Computed values

formula & space group & system & method & remark & result \\
\hline
UBa2Na2O2S4 & P-1, triclinic & fluorine substituting for sulfur, Wyckoff site 2i, x = 0.32, y = 0.66, z = 0.82 & r2SCAN with HSE06 band edges & - & (+/0) CTL above the VBM 1.31 eV; (+/0) CTL below the CBM 1.24 eV \\
Sr6YAlB6O18 & R-3, rhombohedral & cobalt substituting for yttrium & r2SCAN with HSE06 band edges & further charges may be stable & (+/0) CTL above the VBM 1.37 eV; (+/0) CTL below the CBM 5.45 eV; (0/-) CTL above the VBM 2.46 eV; (0/-) CTL below the CBM 4.36 eV; (-/2-) CTL above the VBM 5.68 eV; (-/2-) CTL below the CBM 1.14 eV \\
wurtzite AlN & P6_3mc, hexagonal & nitrogen-site vacancy next to boron substituting for aluminum & HSE & B_Al–v_N can rearrange into a lower defect & (0/-) CTL above the VBM 4.75 eV; (0/-) CTL below the CBM 0.85 eV \\
NbScO4 & Pnc2, orthorhombic & niobium self-interstitial & DD-RSH-CAM & further charges may be stable & (+/0) CTL above the VBM 4.61 eV; (+/0) CTL below the CBM 1.30 eV; (0/-) CTL above the VBM 5.26 eV; (0/-) CTL below the CBM 0.65 eV \\